Calculated properties

PBEsol run on Sr₂CaIn₂As₄ [C2/m, No. 12] finished: volume of the unit cell (18 atoms) = 490.3 Å³
SevenNet-l3i5 (machine-learned potential) run on Zn2SiO4 [Pbam] finished: volume of the unit cell = 133.3 Å³, number of atoms in the cell = 14, volume per atom = 9.522 Å³
PBE+U run on V₇FeO₁₂ [Cm, No. 8] finished: volume of the unit cell = 432.8 Å³, number of formula units Z = 2
HSE06+D3 run on Al₂TeSe₄ [I4/m, No. 87] finished: volume of the unit cell = 336.3 Å³, number of atoms in the cell = 14, volume per atom = 24.02 Å³
r2SCAN run on SrAu₅Al₂As [Pmma, No. 51] finished: volume of the unit cell (Z = 2) = 356.4 Å³
rev-vdW-DF2 run on Al₂AsP [P-4m2, No. 115] finished: volume of the unit cell = 88.33 Å³, number of formula units Z = 1
SevenNet-0+D3(BJ) (machine-learned potential) run on LaScBi₂Al₄O₁₂ [P-42m, No. 111] finished: volume of the unit cell = 209.0 Å³, number of formula units Z = 1
rVV10 run on C₂₆H₁₆ [P-1, No. 2] finished: volume of the unit cell = 754.7 Å³, number of formula units Z = 2
HSEsol run on BaSrPdZn [R3m, No. 160] finished: volume of the unit cell (hexagonal axes) = 418.3 Å³, number of atoms in the cell = 12
PBEsol run on LaAu₂Zn₂B [P4/mmm, No. 123] finished: volume of the unit cell (Z = 1) = 106.1 Å³
PET-OMat-S (machine-learned potential) run on RbIrSe2 [R3m] finished: volume of the unit cell (hexagonal axes) = 298.6 Å³, number of atoms in the cell = 12
PBEsol run on Sc2SiO5 [I41/amd] finished: volume of the unit cell = 394.7 Å³, number of atoms in the cell = 32
PET-OMAD-S (machine-learned potential) run on Pb₄SSe₂Te [F222, No. 22] finished: volume of the unit cell (32 atoms) = 934.4 Å³, volume per atom = 29.20 Å³
optB88-vdW run on NiAs-type NiBi [P63/mmc] finished: volume of the unit cell = 79.60 Å³, number of atoms in the cell = 4
PBE run on Cu2NiO4 [Imma] finished: volume of the unit cell (28 atoms) = 284.7 Å³, volume per atom = 10.17 Å³
r2SCAN+U run on Cu₂NiSiO₅ [C2/m, No. 12] finished: volume of the unit cell (Z = 4) = 405.7 Å³
r2SCAN+rVV10 run on YHf₃S₆ [I4₁/amd, No. 141] finished: volume of the unit cell (Z = 8) = 1696 Å³
PBE run on DyNiAs₂ [P4/nmm, No. 129] finished: volume of the unit cell = 147.0 Å³, number of formula units Z = 2
PBEsol run on CuGaSSe [I2₁2₁2₁, No. 24] finished: volume of the unit cell (Z = 4) = 316.8 Å³
PBEsol run on c-ZrO₂ (remark: doubtful) finished: volume of the unit cell (Z = 4) = 129.6 Å³
r2SCAN+D3(BJ) run on H₂InBr₅ [P1, No. 1] finished: volume of the unit cell (8 atoms) = 228.4 Å³
MACE-MPA-0 (machine-learned potential) run on SnGe2SiO8 [Pmmm] finished: volume of the unit cell = 239.9 Å³, number of formula units Z = 2
r2SCAN run on Rb₂LiScF₆ [P4/mmm, No. 123] finished: volume of the unit cell = 146.9 Å³, number of formula units Z = 1
r2SCAN run on Ti₆HfTa₂In₃ [Cmmm, No. 65] finished: volume of the unit cell = 447.1 Å³, number of formula units Z = 2, volume per atom = 18.63 Å³